First-principles data

At the r2SCAN+U level, Y2CoS2O14Te2 (P-1, no. 2) (T = 300 K) shows a CV/V of 2.03 MJ/(m³ K).